Q: What does r2SCAN give for HgCdSeS (R3m)?
A: The mean atomic volume is 27.4 Å^3/atom.

Q: What does r2SCAN give for CeS₃Sc (Pnma, #62) (at 600 K)?
A: The frequency below which phonons contribute 50% of κ_L is 49 cm⁻¹ and the frequency below which phonons contribute 90% of κ_L is 232 cm⁻¹.

Q: What does r²SCAN+rVV10 give for C₂₂H₁₂MnO₈ (P1̄, #2)?
A: The effective mass of electrons is 2.70 m₀.

Task: estimate the BEEF-vdW result for NbRu₂ (P6₃/mmc, #194).
Answer: calculated E_g 0.00 eV

Q: What does LDA give for Au₄In₃Zn (P4/mmm, #123) (remark: doubtful: it includes the strain energy of another functional's geometry)?
A: The formation energy is -0.12 eV/atom.

Task: estimate the r²SCAN shifted to the HSE06 gap result for AgCaO₄V (P2₁/m, #11).
Answer: static refractive index n(0) 1.86, ε_∞ 3.47, n(589 nm) 1.91, birefringence in the long-wavelength limit 0.082, Δn at 589 nm 0.097 and constringence 25

Task: estimate the PBEsol result for KHS (P21/m).
Answer: ε(0) 6.6

Task: estimate the r2SCAN result for Ga(Al)-Hᵢ in theta-aluminium oxide.
Answer: metastable (+1/0) donor level above the valence band 4.44 eV and metastable (0/-1) acceptor level above the valence band 2.46 eV